First-principles data

compound & symmetry & system & functional & remark & result \\
\hline
Cs₂SnIBr₅ & I4mm & - & r2SCAN+rVV10 & - & mean Cs Bader volume 38.1 Å3; mean Sn Bader volume 15.0 Å3; mean I Bader volume 44.8 Å3; mean Br Bader volume 38.4 Å3 \\
BaAuScTe₃ & C2/m & - & r2SCAN+rVV10 & - & mean atomic volume 30.8 Å3/atom \\
CN6O & Pnma & - & rVV10 & - & wavenumber of the lowest-lying optical phonon at the Brillouin zone centre (negative if imaginary) 25.96 cm⁻¹ \\
Dy₂Pd₂Pb & P4/mbm & - & r2SCAN & - & PDOS(E_F) of dysprosium 5d orbitals per eV per atom of Dy 0.70; PDOS(E_F) of palladium 4d orbitals per eV per atom of Pd 0.13; PDOS(E_F) of lead 6s orbitals per eV per atom of Pb 0.027; PDOS(E_F) of lead 6p orbitals per eV per atom of Pb 0.41 \\
ScAuIn5 & P4/mmm & - & HLE17 & - & calculated E_g 0.00 eV \\
VP₂O₇ & C2/c & - & r2SCAN+U & - & stiffness coefficient c11 78.8 GPa; stiffness coefficient c12 5.7 GPa; stiffness coefficient c13 9.2 GPa; stiffness coefficient c22 63.3 GPa; stiffness coefficient c23 18.0 GPa; stiffness coefficient c33 133 GPa \\
BaSnF4 & P4/nmm & element: F & an NMR calculation (GIPAW in r2SCAN-L) & - & largest ¹⁹F CSA span (Ω) 130 ppm \\
Sn–In–Si–O glass (20 at.% Sn, 13.9 at.% In, 1.8 at.% Si and 64.3 at.% O) & - & - & r2SCAN+rVV10 & a learned potential made the glass & density 6.47 g/cm³ \\
Mg3RhPt2In3 & P-62m & - & r2SCAN & - & energy width ΔE of the hyperbolic window 0.00 eV; ⟨ε_2^inter⟩ (800–2500 nm) 41 \\
PtCrSbO₆ & P2₁ & - & r2SCAN+U & - & elastic shear modulus 111 GPa; modulus of elasticity 285 GPa \\
HfZrTiNi3PdAs4 & Pm & - & HSE06 + spin-orbit coupling & - & Seebeck coefficient S of the undoped material at 300 K along the principal axis of lowest conductivity -7 uV/K; Seebeck coefficient S of the undoped material at 600 K along the principal axis of lowest conductivity -29 uV/K; Seebeck coefficient S of the undoped material at 900 K along the principal axis of lowest conductivity -52 uV/K \\
NaFeCmWO₆ & P2₁ & - & HSE06 & - & calculated E_g^dir 2.40 eV; calculated energy gap including spin-orbit interaction 2.32 eV \\